r2SCAN meta-GGA gives YRu2IrC (yttrium ruthenium iridium carbide) (#123) a conventional cell volume of 71.30 Å³, a number of atoms in the cell of 5 and a volume per atom of 14.26 Å³.
DFT-LDA gives LaOBr (P4/nmm) a conventional cell volume of 119.9 Å³ and a number of formula units Z of 2.
PET-MAD-S 1.6 (machine-learned potential) predicts that MgZn2O3 (Cmc21) has a conventional cell volume (Z = 4) of 283.4 Å³.
HSE06+D3 predicts that NiAs2S4 (#14) has a conventional cell volume (14 atoms) of 291.9 Å³ and a volume per atom of 20.85 Å³.
OFR2 gives cyclohexasulfur (sulfur) a conventional cell volume (hexagonal axes) of 426.2 Å³, a number of atoms in the cell of 18 and a volume per atom of 23.68 Å³.
PET-OMAD-S (machine-learned potential) predicts that zinc sulfide (#186) has a conventional cell volume (Z = 16) of 615.1 Å³ and a volume per atom of 19.22 Å³.
DFT (PBE) predicts that NbV2O6 (P-3m1) has a conventional cell volume of 86.33 Å³, a number of formula units Z of 1 and a volume per atom of 9.592 Å³.
r2SCAN meta-GGA predicts that KUF4 (potassium uranium fluoride) (#174) has a conventional cell volume (18 atoms) of 277.2 Å³ and a volume per atom of 15.40 Å³.
HSE06 hybrid DFT predicts that zirconium silicate (#119) has a conventional cell volume of 278.3 Å³, a number of formula units Z of 2 and a volume per atom of 23.19 Å³.
DFT (PBEsol) predicts that Y2HfAs3 (yttrium hafnium arsenide) (#164) has a conventional cell volume of 131.9 Å³, a number of formula units Z of 1 and a volume per atom of 21.99 Å³.
r2SCAN meta-GGA predicts that InMo3N5 (indium molybdenum nitride) (#156) has a conventional cell volume (Z = 8) of 794.2 Å³ and a volume per atom of 11.03 Å³.
DFT (PBE) predicts that NaScSn2O6 (I-42m) has a conventional cell volume of 249.4 Å³ and a number of atoms in the cell of 20.
r2SCAN meta-GGA gives quartz-type boron arsenate a conventional cell volume (Z = 3) of 186.3 Å³.
AM05 gives Pb4SSeTe2 (#12) a conventional cell volume (16 atoms) of 491.4 Å³.
r2SCAN meta-GGA gives ScO(HCO2) (#25) a conventional cell volume of 69.42 Å³ and a number of atoms in the cell of 6.
PET-OMat-S (machine-learned potential) predicts that CdHgZn2Te2Se2 (#8) has a conventional cell volume of 478.3 Å³, a number of formula units Z of 2 and a volume per atom of 29.89 Å³.